DFT-PBEsol run on Li2CuSbS4 (Pc), +2% biaxial strain parallel to (001) finished: median optical excitation energy = 3.979 eV, elastic strain energy = 3.191 meV/atom, mean biaxial stress (tension positive) = 1.324 GPa
DFT-PBEsol run on YGeTaO6 (P312), -1% biaxial strain parallel to (0001) finished: median optical excitation energy = 8.570 eV, elastic strain energy = 2.865 meV/atom, mean biaxial stress (tension positive) = -3.533 GPa
HSE06+BSE run on Al2GeS (I-42d), at 6 GPa finished: median optical excitation energy = 4.251 eV
DFT (r2SCAN) run on CBrN (I4mm), at 2 GPa finished: median optical excitation energy = 8.562 eV